Calculated properties

Li2MnSiS4 (space group Pna21) | DFT-r2SCAN | NN Si–S separation: 2.13 angstrom | NN Li–S separation: 2.40 angstrom | NN Mn–S separation: 2.40 angstrom
Ba2AgGa3Ge4 (space group P-4m2) | DFT-r2SCAN | per-atom electron population of the occupied Ba(5p) states: 5.9 | band center ε_5p − EF of occupied Ba states: -13.92 eV | per-atom electron population of the occupied Ag(4d) states: 9.8 | band center ε_4d − EF of occupied Ag states: -5.02 eV | per-atom electron population of the occupied Ga(4s) states: 1.2 | band center ε_4s − EF of occupied Ga states: -6.77 eV
ScNbNi2Sn2 (space group R3m, No. 160) | DFT-r2SCAN | average Bader charge of Sc: 1.54 e | average Bader charge of Nb: 1.16 e | average Bader charge of Ni: -1.06 e | average Bader charge of Sn: -0.29 e
Tl3Ce2NdS6 (space group C2/m) | DFT-HSE06 (remark: 4f levels left out) | theoretical band gap: 2.41 eV
ordered AgAlTe1.5S0.5 (space group C2, No. 5) | r2SCAN+rVV10 with HSE06 band edges | p-type pinning energy E_pin(p) − E_VBM: -0.03 eV | n-type doping limit (E_CBM − EF): 1.01 eV
BaSrYWO6 (space group P-1, No. 2) | r2SCAN+U | m* of holes at 14° from the c-axis: 6.1 m_0 | hole effective mass along a direction 16° from [110]: 10 m_0 | hole effective mass along a direction 21° from [1−10]: 14 m_0
chalcopyrite silver gallium disulfide (space group I-42d, No. 122), Ga_{i} center | r2SCAN with HSE06 band edges (remark: further charges may be stable) | ZPL of the conduction-band-to-defect transition (initial charge state +2): 1.71 eV | average phonon energy ⟨ħω⟩ for electron trapping at a defect of charge +2: 32 meV
NpPd2Si2 (space group I4/mmm, No. 139), +3.6% equibiaxial strain in (110), other strain components zero | DFT-PBEsol (remark: not the ground state) | nearest-neighbor distance averaged over all atoms: 2.581 angstrom | minimum first-shell distance around Si: 2.404 angstrom | distance from silicon to the furthest atom in its first coordination sphere: 2.507 angstrom
V2MoRu (space group Fm-3m, No. 225) | DFT-r2SCAN | lattice parameter a: 6.038 angstrom | mass per unit volume: 9.021 g/cm3 | nearest-neighbor distance averaged over all atoms: 2.614 angstrom
ordered LiGa0.25Al0.75O2 (space group R-3m, No. 166) | DFT-r2SCAN | convex hull distance ΔE_hull: 18 meV/atom | crystal binding energy relative to isolated atoms: 5.43 eV per atom | mass per unit volume: 3.88 g/cm3
Mg2Al2S5 (space group P-3m1), electrons | r2SCAN + spin-orbit coupling | 300 K Seebeck coefficient when doped to 1e+18 carriers per cubic centimeter: -550 μV/K | 300 K Seebeck coefficient when doped to 1e+19 carriers per cubic centimeter: -354 μV/K | 300 K Seebeck coefficient when doped to 1e+20 carriers per cubic centimeter: -175 μV/K | 300 K Seebeck coefficient when doped to 1e+21 carriers per cubic centimeter: -50 μV/K
cadmium silicon diphosphide (CdSiP2) (space group Pna21, No. 33), same cell size and shape as ZnSiP2 | DFT-r2SCAN | lowest zone-centre optic mode frequency (negative when imaginary): 45.69 1/cm